Calculated properties

K3ThF7 (Cm) was studied in r2SCAN, where its volume equals 19.7 Å³ per atom.
vanadium dioxyfluoride (No. 12) was studied in r2SCANh, where its energy of formation equals -2.60 eV per atom.
Within r2SCAN, VCrSi4 (No. 12) is found to have an interband ε2 (0.5 eV) of 22, an interband ε2 (0.75 eV) of 17, an interband ε2 (1 eV) of 12, an interband ε2 (1.25 eV) of 11, an interband ε2 (1.5 eV) of 11 and an interband ε2 (2 eV) of 10.
Within r2SCAN+U, calcium ferrite (No. 62) (at 300 kelvin) is found to have a frequency below which heat is carried (50%) of 97 cm-1 and a frequency below which heat is carried (90%) of 240 cm-1.